Calculations on IrBaTeO6 (space group P312) with r²SCAN and HSE06 yield a high-frequency relative permittivity of 3.90, an ε0 − ε∞ of 5.94, a real part of the refractive index of 1.98, a birefringence magnitude of 0.340, a sub-bandgap reflectance of 0.108 and a high-frequency polarizability α∞ of 16.4 Å³ per formula unit. Calculations on Au4YGd3 (space group Pmm2) with r2SCAN yield an Y-site Vzz of -1.02 ×10²¹ V/m² and a η of the EFG at Y of 0.80. Calculations on V2ZnBa2O8 (space group P2_1/c) with PBE+U yield an enthalpy of formation of -2.75 eV atom⁻¹. With r2SCAN, we obtain for Sn2InNi9 (space group P4/mmm) a net magnetic moment μ of 0.11 μB per atom. With r²SCAN+D4, we obtain for LiSb3O4I2 (space group Amm2) (remark: doubtful: it includes the strain energy of another functional's geometry) an enthalpy of formation of -1.35 eV atom⁻¹. With r²SCAN+U and HSE06, we obtain for WLaSr2O6 (space group C2/m) a high-frequency relative permittivity of 4.29, an ε0 − ε∞ of 31.9, a real part of the refractive index of 2.07, a birefringence magnitude of 0.068, a sub-bandgap reflectance of 0.122 and a high-frequency polarizability α∞ of 18.8 Å³ per formula unit. Calculations on GeBi2Te4 (space group R3m) (R3m-ordered, unlike-pair fraction 30%) with r²SCAN+rVV10 yield an enthalpy of formation of -0.19 eV atom⁻¹. When GeBi2Te4 (R-3m) is measured, the formation enthalpy is -114 kJ/mol. Calculations on NpMnSr2O6 (space group P2_1/c) with r²SCAN+U yield a convex hull distance ΔE_hull of 3 meV atom⁻¹ and a density of 6.69 g cm⁻³. With r²SCAN+rVV10, we obtain for GdNaCs2I6 (space group Fm-3m) a theoretical minimum direct band gap of 2.65 eV and a bandgap calculated with spin–orbit coupling (SOC) of 2.30 eV. With r²SCAN+rVV10, we obtain for TaN-terminated ε-TaN-type TaN (11−21) covered by Na (110) a work of separation W_sep of 1.12 J m⁻², a metal–substrate work of adhesion Wa (not exceeding 2σ_metal) of 0.53 J m⁻², a Young's contact angle of 0 deg and a film–substrate separation of 2.15 Å. Calculations on Sc2TeSe2 (space group Immm) with r²SCAN+rVV10 yield a convex hull distance ΔE_hull of 33 meV atom⁻¹, an atomization energy per atom of 5.03 eV atom⁻¹, a density of 4.70 g cm⁻³ and a DFT+SOC formation energy of -1.761 eV atom⁻¹. With r2SCAN, we obtain for InAg6Mg (space group P4/mmm) a 4d orbital population per Ag atom (occupied states) of 9.9, an occupied Ag 4d band center relative to the Fermi level of -5.11 eV, a 5s orbital population per In atom (occupied states) of 1.4, an occupied In 5s band center relative to the Fermi level of -6.00 eV, a 5p orbital population per In atom (occupied states) of 2.8 and an occupied In 5p band center relative to the Fermi level of -3.22 eV. With r2SCAN, we obtain for Mg8InSn4 (space group Pm-3m) a 5p orbital population per Sn atom (occupied states) of 4.3 and an occupied Sn 5p band center relative to the Fermi level of -2.95 eV. Calculations on Cl on O's site next to Ga on Zn's site in wurtzite ZnO (space group P63mc) with r2SCAN yield a lowest obtained energy ΔE_min at 3.23 Å defect spacing and charge +2, measured from the closest-pair configuration of -0.42 eV, a lowest obtained energy ΔE_min at 3.79 Å defect spacing and charge +2, measured from the closest-pair configuration of -0.52 eV and a lowest obtained energy ΔE_min at 4.57 Å defect spacing and charge +2, measured from the closest-pair configuration of -0.57 eV. Calculations on InNi2Ca2 (space group C2/c) with r2SCAN yield a free-carrier plasma frequency of 2.76 eV, an rms band velocity at the Fermi level of 3.30 ×10⁵ m/s, an electrical resistivity times electron MFP of 24.0 ×10⁻¹⁶ Ω m², a minimum plasma frequency of 2.36 eV, a ħω_p (max) of 3.34 eV and a ρλ along the most favorable axis of 18.8 ×10⁻¹⁶ Ω m². With r²SCAN+rVV10 shifted to the HSE06 gap, we obtain for Rb2PbTh2Te6 (space group C2/m) a refractive index extrapolated to infinite wavelength of 2.57, a high-frequency relative permittivity of 6.61, a refractive index n (λ = 589 nm) of 2.90, a long-wavelength Δn of 0.269, a 589 nm birefringence of 0.449 and a direct optical absorption onset E_onset at 1 μm⁻¹ of 2.72 eV. Calculations on Zn2SiTe4 (space group I-42m) with r²SCAN+rVV10 yield an average QTAIM atomic volume of Zn of 17.0 Å³, an average QTAIM atomic volume of Si of 16.4 Å³ and an average QTAIM atomic volume of Te of 39.5 Å³. With r2SCAN, we obtain for Ru2BaB2 (space group I4/mmm) an average QTAIM atomic volume of Ba of 27.2 Å³, an average QTAIM atomic volume of Ru of 19.0 Å³ and an average QTAIM atomic volume of B of 12.6 Å³. Calculations on MnCd3Te4 (space group Pmm2) with r²SCAN+rVV10 yield a Λ50 at 300 K (phonon BTE, r2SCAN) of 120.5 nm and a r2SCAN BTE 4ph share of heat-carrying phonon scattering at T = 300 K of 33.4 %. Calculations on YBO3 (100) with a ZnSnSb2 (110) overlayer with r²SCAN+rVV10 with HSE06 band edges yield a valence band offset (ZnSnSb2 relative to YBO3) of 4.08 eV and a conduction band offset (ZnSnSb2 relative to YBO3) of -2.68 eV. With r2SCAN, we obtain for CuRhLa (space group P-6m2) a Cu-site Vzz of 5.77 ×10²¹ V/m², a η of the EFG at Cu of 0.00, a magnitude of the Cu quadrupole coupling constant of 30.7 MHz and a maximum copper nuclear quadrupole resonance (NQR) frequency of 15.4 MHz. With r2SCAN, we obtain for K2BO3 (space group P6_3/mmc) a convex hull distance ΔE_hull of 68 meV atom⁻¹, an atomization energy per atom of 4.74 eV atom⁻¹ and a density of 2.20 g cm⁻³. With r2SCAN, we obtain for ordered Mg0.25Zn0.75Pd (space group P4/mmm) an elastic stiffness C11 of 208 GPa, an elastic stiffness C12 of 107 GPa, an elastic stiffness C13 of 125 GPa, an elastic stiffness C33 of 165 GPa, an elastic stiffness C44 of 80.8 GPa and an elastic stiffness C66 of 74.1 GPa. With PBEsol, we obtain for Ti2N2S (space group Cmc21) (-1% uniaxial strain along [001]) a strain energy Es of 0.365 meV atom⁻¹ and a uniaxial stress σ (positive in tension) of -0.665 GPa.